According to PBE+D3, Ga2AsN in P-4m2 has a unit cell volume of 68.18 Å³, a number of atoms in the cell of 4 and a volume per atom of 17.05 Å³.

At the LAK level, phenacite-type lithium molybdate shows a unit-cell volume (hexagonal axes) of 1690 Å³ and a number of atoms in the cell of 126.

According to EAM (force field), Ni<sub>2</sub>Ag<sub>3</sub> in R-3m, no. 166 has a volume of the unit cell (hexagonal axes) of 226.4 Å³, a number of formula units Z of 3 and a volume per atom of 15.09 Å³.

At the PBE level, niobium monosulfide in P-6m2, no. 187 shows a volume of the conventional unit cell (Z = 1) of 31.36 Å³ and a volume per atom of 15.68 Å³.

At the PBEsol+SOC level, Ba2GeTe2F2 in P-4m2 shows a unit-cell volume of 197.9 Å³ and a number of atoms in the cell of 7.

According to r2SCAN, Hf<sub>3</sub>ZrC<sub>2</sub>N<sub>2</sub> in P-6m2, no. 187 has a unit-cell volume of 97.57 Å³ and a number of formula units Z of 1.

At the r2SCAN level, Ba<sub>2</sub>PrNbO<sub>6</sub> in R-3, no. 148 shows a cell volume (hexagonal axes, 30 atoms) of 482.1 Å³ and a volume per atom of 16.07 Å³.

According to PBEsol+D3(BJ), ordered Al<sub>0.6</sub>Ga<sub>0.4</sub>As in Imm2, no. 44 has a conventional cell volume of 447.6 Å³ and a number of atoms in the cell of 20.

At the r2SCAN+rVV10 level, pseudocubic C<sub>3</sub>P<sub>4</sub> shows a cell volume V (7 atoms) of 73.50 Å³.

At the r2SCAN+rVV10 level, Rb<sub>3</sub>Mn<sub>2</sub>O<sub>4</sub> in C2, no. 5 shows a unit cell volume of 670.3 Å³ and a number of formula units Z of 4.

According to r2SCAN, ordered LaGa<sub>0.75</sub>Al<sub>0.25</sub> in Pmm2, no. 25 has a volume of the unit cell of 227.5 Å³ and a number of atoms in the cell of 8.

According to HSE06, NaNO2 in Imm2 has a unit cell volume (Z = 2) of 108.1 Å³ and a volume per atom of 13.51 Å³.

At the PET-OMAD-S (machine-learned potential) level, gallane in Fd-3m, no. 227 shows a unit cell volume (Z = 16) of 803.8 Å³.

According to PBEsol, TaTi<sub>2</sub>O<sub>6</sub> in P-31m, no. 162 has a conventional cell volume (Z = 1) of 94.89 Å³.

According to rev-vdW-DF2, HfPtS<sub>3</sub>Se in Cm, no. 8 has a cell volume (Z = 2) of 255.1 Å³.

At the r2SCAN level, FeCo<sub>5</sub>Pd<sub>2</sub>N<sub>2</sub> in I4/mmm, no. 139 shows a volume of the conventional unit cell of 219.2 Å³ and a number of formula units Z of 2.

At the PET-OMat-S (machine-learned potential) level, Sc3Al2InN6 in P31m shows a unit cell volume of 160.0 Å³, a number of formula units Z of 1 and a volume per atom of 13.33 Å³.

According to r2SCAN, Rb3TmO3 in C2/m has a unit-cell volume (Z = 4) of 654.6 Å³.

At the PBE level, KAu<sub>2</sub>Tl in Fm-3m, no. 225 shows a conventional cell volume of 444.5 Å³ and a number of atoms in the cell of 16.

At the PBE level, lithium oxychloride in Pm-3m, no. 221 shows a cell volume V of 59.83 Å³ and a number of formula units Z of 1.

At the SOGGA level, In<sub>4</sub>Ga<sub>3</sub>Te<sub>6</sub>Se in P-1, no. 2 shows a volume of the unit cell (14 atoms) of 363.3 Å³ and a volume per atom of 25.95 Å³.

According to r2SCAN+U, RbCuCrF<sub>6</sub> in C2, no. 5 has a unit cell volume (36 atoms) of 538.6 Å³ and a volume per atom of 14.96 Å³.

At the PET-OMAD-S (machine-learned potential) level, BeCdSSe in Pmc2<sub>1</sub>, no. 26 shows a volume of the unit cell (8 atoms) of 162.8 Å³.

According to r2SCAN, CsBiS<sub>2</sub> in R-3m, no. 166 has a conventional cell volume (hexagonal axes, Z = 3) of 369.2 Å³.

At the r2SCAN level, W<sub>3</sub>Mn<sub>20</sub>C<sub>6</sub> in R-3m, no. 166 shows a unit cell volume (hexagonal axes, 87 atoms) of 937.9 Å³ and a volume per atom of 10.78 Å³.

According to r2SCAN, Ce<sub>2</sub>ZnZr<sub>5</sub>N<sub>10</sub> in Cm, no. 8 has a cell volume V of 464.8 Å³ and a number of formula units Z of 2.

According to PET-OMat-S (machine-learned potential), Ta3Nb5 in Pmmm has a cell volume V (8 atoms) of 146.4 Å³.

According to PBEsol, ditungsten carbide in Pnma, no. 62 has a unit cell volume of 147.7 Å³ and a number of atoms in the cell of 12.

According to SevenNet-l3i5 (machine-learned potential), Nd2CuZn4Ga3 in P-4m2 has a cell volume V of 188.9 Å³ and a number of atoms in the cell of 10.

According to LDA, zinc-blende ZnSe in F-43m has a unit-cell volume (Z = 4) of 174.6 Å³.

At the r2SCAN level, Co<sub>15</sub>Pt<sub>5</sub>Cu<sub>7</sub>Ge in P-3m1, no. 164 shows a volume of the unit cell (Z = 2) of 672.6 Å³.

According to PBEsol, NbSi<sub>3</sub>C<sub>4</sub> in P3m1, no. 156 has a cell volume V of 89.83 Å³ and a number of atoms in the cell of 8.